Calculated properties

With learned potential, on a structure that it relaxed and DFT didn't, we obtain for ordered Hf0.5Zr0.5(10-11) in P-6m2 an adsorption energy of CO predicted by a machine-learned interatomic potential on its own optimized structure, with no DFT optimization of -3.78 eV.